Calculated properties

Calculations on Pt8Zr (space group I4/mmm) with PET-MAD, by thermodynamic integration yield a melting point by a universal potential of 1580 K, a heat of fusion by a universal potential of 193.5 kJ/mol and a change of volume on melting by a universal potential of 6.1 %.